compound	space group	functional	lowest optical-branch frequency at the BZ center (negative for an imaginary mode) [cm⁻¹]
tetragonal Cu3MoAs2	P-4m2, tetragonal	PET-OMat-S (machine-learned potential)	59.55